First-principles data

crystal	symmetry	case	functional	remark	magnetic moment [μB/atom]
Fe6InSi	R-3m	-	DFT-PBEsol	-	1.39
Mn2TcO6	P-31m	-	hybrid DFT (HSE06)	-	0.00
TmBi2O4I	P4/mmm	-	DFT (r2SCAN)	-	0.25
VRhPt	Amm2	-	DFT (r2SCAN)	-	0.00
GdAg7V8F48	C2/m	-	DFT (r2SCAN)	the magnetic order is undecided	0.14
Mn3BrCl7	P3m1	-	r2SCAN+U+rVV10	-	1.18
FeRuO4	I41md	-	r2SCAN+U	-	0.00
CaCoF6	R-3m	in the BaCoF6 lattice	DFT (r2SCAN)	-	0.62
V3OF7	C2221	-	r2SCAN+U	-	0.55
Rb2VSe5	C2	(001) surface, 14.8 Å film	GAM	not the ground state	0.01
VPdGe	P-62m	-	DFT-PBEsol	not the ground state	0.37
CrPd2Ni3P3	Amm2	-	rMS-RPBEl	-	0.20
NaTlMnCl4	P21/m	-	r2SCAN+U+rVV10	-	0.00
V4Fe3Co3Al2	I4/mmm	-	PBEsol+SOC	-	0.34
KMgRuCl6	P312	-	r2SCAN+rVV10	-	0.00
La2FeCoSi2	P-4m2	-	DFT (r2SCAN)	-	0.05
MgCo2P2	I4/mmm	-	r2SCAN+rVV10	the magnetic order is undecided	0.00
Zr4Nb4Ni	Cmcm	-	DFT (r2SCAN)	-	0.00
K4NpPu3O8	R-3m	-	r2SCAN+U	-	0.56
Li4Gd3Pb4	Immm	-	DFT (r2SCAN)	-	0.00
Ru11ReO47Br	P1	-	optB86b-vdW	-	0.00
MnRu2Bi	Fm-3m	in the MnRu2Sb lattice	WC	-	1.01
BaCu3Rh4O12	Im-3	-	DFT (r2SCAN)	-	0.05
Co4Zn	I4/m	-	EV93	-	1.27